cubic Ti3TaN [Pm-3m, no. 221] by r2SCAN meta-GGA => elastic shear modulus 96.3 GPa, modulus of elasticity 247 GPa, Poisson ratio (ν) 0.28, volumetric mass density 7.79 g/cm3, hydrostatic bulk modulus 188 GPa, universal elastic anisotropy index 0.35